formula & space group & method & remark & result \\
\hline
TaAg$_{3}$S$_{3}$Te & R3m & PBEsol & - & lowest ω$_{opt}$(Γ) (< 0 if imaginary) 45.00 cm^-1; direction-averaged optical dielectric constant 5.737; orientation-averaged phonon thermal conductivity at room temperature 2.780 W m⁻¹ K⁻¹; κ$_{L}$ perpendicular to c at room temperature 2.857 W m⁻¹ K⁻¹; c-axis phonon thermal conductivity κ$_{ph}$ at room temperature 2.628 W m⁻¹ K⁻¹; direction-averaged lattice contribution to the thermal conductivity at room temperature with every element isotopically pure 2.792 W m⁻¹ K⁻¹ \\
CoPtFe$_{3}$Mn$_{3}$ & P4mm & PET-OMat-S (machine-learned potential) & - & K$_{0}$ 98 GPa \\
ordered PbS$_{0.4}$Se$_{0.4}$Te$_{0.2}$ & R3m & LDA & doubtful: it includes the strain energy of another functional's geometry & ΔH$_{f}$ -0.58 eV atom⁻¹ \\
CrRb$_{3}$Se$_{4}$ & I-43m & SevenNet-l3i5 (machine-learned potential) & - & ΔH$_{f}$ -0.84 eV atom⁻¹ \\
ordered Ta$_{0.5}$Nb$_{0.5}$As$_{0.5}$P$_{0.5}$ & Cc & r²SCAN & - & a 9.590 Å; length of lattice vector b 9.590 Å; cell length c 6.268 Å \\
Ag$_{2}$PdLa & Cmcm & r²SCAN & - & electron–phonon mass-enhancement parameter λ 0.29; percentage of the electron-phonon coupling constant λ from the three lowest branches 32 %; superconducting T$_{c}$ 0.00 K; superconducting Tc from anisotropic theory 0.00 K; phonon-enhanced Sommerfeld coefficient 4.7 mJ/(K² mol of formula units); N(E$_{F}$) for both spins 0.39 per eV per atom \\
WP$_{2}$O$_{7}$ & Pa-3 & HSE06 & - & max abs(m) in W atomic spheres 0.94 Bohr magnetons \\
Hg$_{2}$Zn$_{3}$MgO$_{6}$ & Pm & SevenNet-l3i5+D3(BJ) (machine-learned potential) & - & ΔH$_{f}$ -1.24 eV atom⁻¹ \\
MoTaLa$_{2}$N$_{5}$ & P2$_{1}$ & r²SCAN & - & DOS at the Fermi level (SOC included) 0.11 per eV per atom \\
BaHgIn3 & I4mm & r²SCAN & - & real part ε$_{1}$ of the complex permittivity for 633 nm light -3.3; imaginary part of the dielectric function at 633 nm 20 \\
orthorhombic LaInO3 & Pnma & r²SCAN & - & ΔH$_{f}$ -2.78 eV atom⁻¹ \\
Co$_{2}$CaCl$_{6}$ & C2/m & r2SCAN+U+rVV10 shifted to the HSE06 gap & - & refractive index (589 nm, 7° from c) 1.73; n (λ = 589 nm, E at 15° to a) 1.75; RI at 589 nm (vibration direction 12° from b) 1.75 \\